First-principles data

Compound & Symmetry & Case & Functional & ΔE$_{ads}$(CO) at the RPBE level [eV] \\
\hline
orthorhombic Ir$_3$Au$_2$Te$_9$ & Cmcm & (001) surface plane & RPBE & -0.01 \\
L12 Ru$_3$Nb & Pm$\bar{3}$m & (111) surface plane & RPBE & -1.781 \\